Computed values

KVBrCl5 in Imm2 by hybrid DFT (HSE06) (remark: doubtful: the cell and its end members may not have kept one structure) => mixing energy relative to KVCl₆ and KVBr₆ in the F-43m structure 0.469 meV atom⁻¹